First-principles data

Experimentally, the interface of GaN with AlN has a valence band offset of 0.8 eV (in size, (0001) face). GaN/AlN on Al0.875Ga0.125N(0001) was studied in HSE06 with spin–orbit coupling (remark: this method failed a lab check: barrier for holes), where its VBO (GaN relative to AlN) equals 0.846 eV. the Hg0.5Zn0.5Se0.5Te0.5/GaSb heterojunction (substrate: GaSb(110)) was studied in HSE06 with spin–orbit coupling, where its VBO (Hg0.5Zn0.5Se0.5Te0.5 relative to GaSb) equals -0.721 eV, its calculated band gap Eg of Hg0.5Zn0.5Se0.5Te0.5 equals 0.671 eV and its calculated band gap Eg of GaSb equals 0.593 eV. Within HSE06 with spin–orbit coupling, the GaAs/GaPSb (18.75% Sb) heterojunction (substrate: GaAs(001)) is found to have a VBO (GaAs relative to GaP0.8125Sb0.1875) of -0.009 eV, a calculated band gap Eg of GaAs of 1.304 eV and a calculated band gap Eg of GaP0.8125Sb0.1875 of 1.463 eV. KTaO3/Sr0.5Pb0.5Zr0.75Ge0.25O3 on SrSnO3(001) was studied in a dielectric-dependent hybrid with spin–orbit coupling, where its VBO (KTaO3 relative to Sr0.5Pb0.5Zr0.75Ge0.25O3) equals -0.859 eV, its calculated band gap Eg of KTaO3 equals 3.66 eV and its calculated band gap Eg of Sr0.5Pb0.5Zr0.75Ge0.25O3 equals 4.15 eV. the LaAl0.25Lu0.75O3/LaGa0.5Sc0.5O3 heterojunction (substrate: LaGa0.5Sc0.5O3(001)) was studied in a dielectric-dependent hybrid with spin–orbit coupling, where its VBO (LaAl0.25Lu0.75O3 relative to LaGa0.5Sc0.5O3) equals 0.575 eV, its calculated band gap Eg of LaAl0.25Lu0.75O3 equals 6.337 eV and its calculated band gap Eg of LaGa0.5Sc0.5O3 equals 6.556 eV. Within HSE06 with spin–orbit coupling, Cd0.4375Mg0.5625S0.5625Te0.4375/GaSb on InAs(110) is found to have a VBO (Cd0.4375Mg0.5625S0.5625Te0.4375 relative to GaSb) of -1.57 eV, a calculated band gap Eg of Cd0.4375Mg0.5625S0.5625Te0.4375 of 2.09 eV and a calculated band gap Eg of GaSb of 0.619 eV. Within HSE06 with spin–orbit coupling, the In0.4375Al0.4375Ga0.125P0.625Sb0.375/In0.125Al0.875P0.5625Sb0.4375 heterojunction (substrate: InP(001)) is found to have a VBO (In0.4375Al0.4375Ga0.125P0.625Sb0.375 relative to In0.125Al0.875P0.5625Sb0.4375) of 0.176 eV, a calculated band gap Eg of In0.4375Al0.4375Ga0.125P0.625Sb0.375 of 1.451 eV and a calculated band gap Eg of In0.125Al0.875P0.5625Sb0.4375 of 1.385 eV. Within a dielectric-dependent hybrid with spin–orbit coupling, the SrHf0.5Sn0.5O3/KTaO3 heterojunction (substrate: SrHf0.5Sn0.5O3(001)) is found to have a VBO (SrHf0.5Sn0.5O3 relative to KTaO3) of -0.640 eV, a calculated band gap Eg of SrHf0.5Sn0.5O3 of 6.754 eV and a calculated band gap Eg of KTaO3 of 3.614 eV.